YZnF$_{5}$ (C2/c) was studied in r²SCAN shifted to the HSE06 gap, where its direct absorption onset at α = 1 μm⁻¹ equals 8.76 eV, its calculated excess of the optical onset over the energy gap equals 1.05 eV, its direct absorption onset at α = 10 μm⁻¹ equals 9.66 eV, its α$_{dir}$(589 nm) equals 0.00 per μm and its photovoltaic efficiency limit of a 0.5 μm film from direct optical transitions equals 0.0 %.
Within HSE06, La$_{3}$P$_{2}$S (Immm) is found to have a N(E) within ~0.2 eV of E$_{F}$ of 0.234 states/eV per atom, a Voigt–Reuss–Hill shear modulus of 50.00 GPa, an E$_{Hill}$ of 124.3 GPa, a ν (Hill average) of 0.243, a longitudinal acoustic velocity (polycrystalline average) of 5.281 km s⁻¹ and a shear sound speed (polycrystalline) of 3.077 km s⁻¹.
The 121Sb Mössbauer spectrum of CsRb4KSb2 (P-6m2) was studied in r²SCAN+rVV10, where its site-averaged isomer shift δ$_{IS}$ (rel. to InSb) equals 0.72 mm/s.
Within r²SCAN+U, MgMnTaO6 (P42nm) is found to have a formation energy per atom of -2.45 eV atom⁻¹.